## EuYbH2Br2 [P4mm]
r2SCAN meta-GGA results
magnitude of the spin contribution to the europium magnetic moment in the presence of SOC: 6.66 μB
net spin magnetic moment including spin–orbit interaction: 6.99 μB per formula unit

## UCo2Ge2 [C2/m]
r2SCAN meta-GGA results
magnitude of the spin contribution to the uranium magnetic moment in the presence of SOC: 1.83 μB

## Cu2ZnIrO6 [P1]
r2SCAN+U results
magnitude of the spin contribution to the copper magnetic moment in the presence of SOC: 0.62 μB
magnitude of the spin contribution to the iridium magnetic moment in the presence of SOC: 0.85 μB

## Li3Ca2IrO6 [C2/m]
r2SCAN meta-GGA results
magnitude of the spin contribution to the iridium magnetic moment in the presence of SOC: 0.78 μB
net spin magnetic moment including spin–orbit interaction: 1.82 μB per formula unit

## Fr3VBr6 [R-3c]
r2SCAN+U+rVV10 results
magnitude of the spin contribution to the vanadium magnetic moment in the presence of SOC: 1.86 μB
net spin magnetic moment including spin–orbit interaction: 2.00 μB per formula unit

## NaCa2PuS4 [P2/m]
r2SCAN meta-GGA results
magnitude of the spin contribution to the plutonium magnetic moment in the presence of SOC: 4.54 μB
net spin magnetic moment including spin–orbit interaction: 4.84 μB per formula unit

## Al2PuAmO6 [I-42m]
r2SCAN+U results
magnitude of the spin contribution to the plutonium magnetic moment in the presence of SOC: 4.33 μB
magnitude of the spin contribution to the americium magnetic moment in the presence of SOC: 5.41 μB
net spin magnetic moment including spin–orbit interaction: 10.70 μB per formula unit

## KMnNpO6 [P312]
r2SCAN meta-GGA results
magnitude of the spin contribution to the manganese magnetic moment in the presence of SOC: 2.42 μB

## Ag6IrF12 [R-3]
r2SCAN meta-GGA results
magnitude of the spin contribution to the silver magnetic moment in the presence of SOC: 0.20 μB

## BiMnInO6 [P-31c]
r2SCAN+U results
magnitude of the spin contribution to the manganese magnetic moment in the presence of SOC: 2.59 μB

## NaTl2V3F12 [R-3m]
r2SCAN+U results
magnitude of the spin contribution to the vanadium magnetic moment in the presence of SOC: 1.52 μB
net spin magnetic moment including spin–orbit interaction: 6.00 μB per formula unit

## TiFe4Ir [F-43m]
r2SCAN meta-GGA results
magnitude of the spin contribution to the titanium magnetic moment in the presence of SOC: 0.78 μB
magnitude of the spin contribution to the iron magnetic moment in the presence of SOC: 2.71 μB
magnitude of the spin contribution to the iridium magnetic moment in the presence of SOC: 0.82 μB
net spin magnetic moment including spin–orbit interaction: 10.26 μB per formula unit